When intermetallic Sn3Pb in Pm-3m is calculated with DFT-LDA, the cell volume V is 106.2 Å³ and the number of atoms in the cell is 4.

We ran GGA-PBEsol on copper tantalum selenide (Cu3TaSe4) in P-43m and found that its volume of the conventional unit cell is 175.8 Å³ and its number of atoms in the cell is 8.

When Li2Rb2SiO4 in P-1 is calculated with r2SCAN meta-GGA, the volume of the conventional unit cell (18 atoms) is 255.6 Å³ and the volume per atom is 14.20 Å³.

We ran GGA-PBEsol on gallium aluminum antimonide (GaAl5Sb6) in Pm and found that its volume of the conventional unit cell (12 atoms) is 350.6 Å³ and its volume per atom is 29.22 Å³.

We ran GGA-PBE on magnesium oxide (MgO2) in R-3m and found that its unit cell volume (hexagonal axes, Z = 3) is 93.02 Å³ and its volume per atom is 10.34 Å³.

When intermetallic BaCoIrCu in Cm is calculated with GGA-PBEsol, the conventional cell volume (Z = 2) is 166.4 Å³ and the volume per atom is 20.80 Å³.

When barium copper cadmium telluride (Ba2Cu2Cd2Te5) in P-1 is calculated with GGA-PBEsol, the conventional cell volume is 332.4 Å³, the number of formula units Z is 1 and the volume per atom is 30.22 Å³.

When MoNbGe2Si2 in Amm2 is calculated with AM05, the volume of the conventional unit cell (12 atoms) is 175.1 Å³.

We ran r2SCAN+rVV10 on cesium germanide (CsGe) in C2/c and found that its conventional cell volume (Z = 16) is 1259 Å³.

We ran r2SCAN meta-GGA on intermetallic Y3Ni2Au in P4/mmm and found that its unit cell volume is 122.9 Å³ and its number of atoms in the cell is 6.

When cubic Laves phase SrPd2 in Fd-3m is calculated with PET-MAD-S 1.6 (machine-learned potential), the unit-cell volume (Z = 8) is 485.1 Å³ and the volume per atom is 20.21 Å³.

We ran PET-OMat-S (machine-learned potential) on CoSn2 in I4/mcm and found that its conventional cell volume (12 atoms) is 223.1 Å³.

We ran HSE06 hybrid DFT on zinc-blende CuF and found that its unit cell volume is 115.6 Å³ and its number of formula units Z is 4.

When intermetallic TiTaW2 in Imm2 is calculated with PET-OMat-S (machine-learned potential), the volume of the conventional unit cell (8 atoms) is 133.7 Å³ and the volume per atom is 16.71 Å³.

When TlCaSeBr in R3m is calculated with DFT-LDA, the unit cell volume (hexagonal axes, Z = 3) is 344.8 Å³.

We ran r2SCAN+rVV10 on Rb3NaTl2Cl6 in C2/m and found that its unit-cell volume is 760.3 Å³ and its number of formula units Z is 2.

When intermetallic NbAl in Cmcm is calculated with r2SCAN meta-GGA, the unit-cell volume is 134.8 Å³, the number of atoms in the cell is 8 and the volume per atom is 16.85 Å³.

We ran r2SCAN0 on Ba16SbO15 in Fmmm and found that its unit cell volume (Z = 4) is 2877 Å³.

When intermetallic Y2MnCo3 in R-3m is calculated with MS2 (remark: doubtful), the unit cell volume (hexagonal axes, 18 atoms) is 281.9 Å³ and the volume per atom is 15.66 Å³.

When ZnHgSSe in Cm is calculated with HSE06 hybrid DFT, the unit cell volume is 390.8 Å³, the number of atoms in the cell is 16 and the volume per atom is 24.43 Å³.

We ran r2SCAN meta-GGA on sodium barium silicide (NaBa3Si23) in Pm-3n and found that its unit cell volume is 1088 Å³ and its number of formula units Z is 2.

When GaMo4GeC2 in P-6m2 is calculated with r2SCAN meta-GGA, the unit cell volume is 106.5 Å³ and the number of formula units Z is 1.

We ran MACE-MPA-0 (machine-learned potential) on intermetallic Hf3Ti in P4/mmm and found that its unit-cell volume is 83.85 Å³ and its number of atoms in the cell is 4.

When Janus SnSSe is calculated with optB88-vdW, the volume of the unit cell (Z = 1) is 76.48 Å³.

When barium indium bismuth oxide (Ba2InBiO6) in Fm-3m is calculated with GGA-PBEsol, the conventional cell volume is 602.9 Å³ and the number of formula units Z is 4.

When Y4P2TeSe in C2/m is calculated with GGA-PBEsol, the volume of the unit cell is 765.6 Å³, the number of atoms in the cell is 32 and the volume per atom is 23.92 Å³.

We ran r2SCAN meta-GGA on tantalum oxide (TaO) in Pm-3m and found that its unit cell volume (6 atoms) is 74.52 Å³ and its volume per atom is 12.42 Å³.

We ran HSE06 hybrid DFT on CaBaOS in P6_3mc and found that its unit cell volume (Z = 2) is 207.2 Å³.

When sodium aluminum fluoride (Na2AlF5) in C2/m is calculated with SevenNet-0+D3(BJ) (machine-learned potential), the volume of the conventional unit cell (Z = 2) is 198.7 Å³ and the volume per atom is 12.42 Å³.

We ran GGA-PBE on zinc-blende SiGe in F-43m and found that its volume of the conventional unit cell is 175.3 Å³ and its number of atoms in the cell is 8.

When Co2CuAl5 in Pm is calculated with GGA-PBE, the unit-cell volume is 106.6 Å³ and the number of atoms in the cell is 8.

When LaZnSn in Ima2 is calculated with SevenNet-0 (machine-learned potential) (remark: doubtful: it relaxed to a cell whose proportions differ from the given one's by over 8%), the unit cell volume (Z = 4) is 322.5 Å³ and the volume per atom is 26.87 Å³.